SrSmCrRuO6 in P21, monoclinic by a test of r2SCAN's magnetic order (no splitting calculated) => average altermagnetic spin splitting (HSE06) 0.000 eV
Rb4ThMo4O16 in C2/c, Mo on Th's site by r2SCAN with HSE06 band edges => no. of unpaired e⁻ (charge +2) 0.00, no. of unpaired e⁻ (charge +1) 1, no. of unpaired e⁻ (charge 0) 2, no. of unpaired e⁻ (charge -1) 3, no. of unpaired e⁻ (charge -2) 2
Sr3B6O11F2 in P21, monoclinic by r2SCAN (remark: without LO-TO splitting) => highest-frequency Γ mode without LO–TO splitting 1446 cm^-1
zinc-blende ZnS by r2SCAN => density 4.13 g/cm³, E_hull (compound itself excluded from the hull) -599 meV atom⁻¹, crystal binding energy relative to isolated atoms 3.19 eV/atom; vs experiment: density = 4.1 g/cm³ (zinc blende, average for mineral), cohesive energy = 3.11 eV per atom (zincblende)
C8H4B2S6 in P21/c, monoclinic by r2SCAN+rVV10 shifted to the HSE06 gap => refractive index for 589 nm light polarised parallel to the b-axis 1.82, n(589 nm) at 17° from c 2.12, 589 nm refractive index along an indicatrix axis inclined at 16° to a 2.58
NiCo5S8 in F-43m, cubic by r2SCAN => magnetic polarization J 0.057 T, spin polarization P at the Fermi energy 97 %
NaBH4 in P42/nmc, tetragonal by revTPSS (remark: in the model cell's axes, which needn't be the real crystal's) => second-order elastic constant C11 39.3 GPa, second-order elastic constant C12 5.7 GPa, second-order elastic constant C13 9.9 GPa, second-order elastic constant C33 43.8 GPa, second-order elastic constant C44 8.4 GPa, second-order elastic constant C66 7.3 GPa
RbK3Br4 in Cmmm, orthorhombic by r2SCAN+rVV10 => formation energy relative to the convex hull 4 meV atom⁻¹, crystal binding energy relative to isolated atoms 3.17 eV/atom, density 2.99 g/cm³
Y0.5Bi0.5ScO3/NaTa0.25Nb0.75O3 on SrTiO3(001) by a dielectric-dependent hybrid+SOC => valence band offset of the first layer with respect to the second layer 1.25 eV, calculated bandgap of the first layer 4.16 eV, calculated bandgap of the second layer 3.61 eV
InV2O6(10-1) in C2/m, monoclinic by r2SCAN => specific surface energy 0.67 J m-2
A15 Nb3Sn(211), top layer Nb, then NbSn by r2SCAN => specific surface energy 1.97 J m-2
Al3Co on amorphous SiO2 by r2SCAN (remark: a learned potential made the glass) => Φm,eff 4.09 eV, Φm of the separated electrode 4.22 eV, unrelaxed work of separation 0.744 J m-2